First-principles data

ZnNi9O10 in P-1 / r2SCAN+U (remark: without LO-TO splitting) / maximum zone-center phonon frequency (no LO-TO splitting): 534 1/cm
tetragonal LaRu2Ga2C in P4/mmm / PET-OMAD-S (machine-learned potential) (remark: without LO-TO splitting) / maximum zone-center phonon frequency (no LO-TO splitting): 470 1/cm
monoclinic SnSi2Ge3 in Cm, (001) plane strained biaxially by -2% / GFN1-xTB (tight binding) (remark: without LO-TO splitting) / maximum zone-center phonon frequency (no LO-TO splitting): 428 1/cm
tetragonal IrWO4 in I41md / PBEsol (remark: without LO-TO splitting) / maximum zone-center phonon frequency (no LO-TO splitting): 737 1/cm
pyrochlore bismuth tin oxide / r²SCAN (remark: has imaginary modes; without LO-TO splitting) / maximum zone-center phonon frequency (no LO-TO splitting): 714 1/cm
monoclinic gadolinium disilicate (Gd2Si2O7) in P21/c / r²SCAN (remark: without LO-TO splitting) / maximum zone-center phonon frequency (no LO-TO splitting): 1030 1/cm
monoclinic MgAgAl4 in C2/m, ε_biax = +2.4% in the (001) plane, all other strains zero / EAM (force field) (remark: without LO-TO splitting) / maximum zone-center phonon frequency (no LO-TO splitting): 300 1/cm
V5Si in Cmmm / PET-MAD-S 1.6 (machine-learned potential) (remark: without LO-TO splitting) / maximum zone-center phonon frequency (no LO-TO splitting): 379 1/cm
cubic MnCoNiIn in F-43m / HSE06 (remark: without LO-TO splitting) / maximum zone-center phonon frequency (no LO-TO splitting): 222 1/cm
trigonal Pb3Mg3Se5Te in P3m1, in the unit cell of Cd3Mg3Se5Te / PBEsol (remark: without LO-TO splitting) / maximum zone-center phonon frequency (no LO-TO splitting): 332 1/cm
L12 ZrRh3, (111) plane strained biaxially by +2.4% / PET-MAD-S 1.6 (machine-learned potential) (remark: without LO-TO splitting) / maximum zone-center phonon frequency (no LO-TO splitting): 201 1/cm
triclinic Cd2SnPbGe2P2As2 in P1, (100) plane strained biaxially by -0.8% / r²SCAN (remark: without LO-TO splitting) / maximum zone-center phonon frequency (no LO-TO splitting): 320 1/cm
orthorhombic Gd2MnFe2 in Immm, at 5 GPa / PBEsol (remark: without LO-TO splitting) / maximum zone-center phonon frequency (no LO-TO splitting): 245 1/cm
Ir2Ni in P-3m1, +1% uniaxial strain along [11-20] / HSE06 (remark: without LO-TO splitting) / maximum zone-center phonon frequency (no LO-TO splitting): 262 1/cm
tetragonal ordered NiAl0.5Ga0.5 in P4/mmm, in the unit cell of Pd2AlGa / PET-OMat-S (machine-learned potential) (remark: without LO-TO splitting) / maximum zone-center phonon frequency (no LO-TO splitting): 190 1/cm
tetragonal Sr2SnAgN in P4/mmm / HSE06 (remark: without LO-TO splitting) / maximum zone-center phonon frequency (no LO-TO splitting): 334 1/cm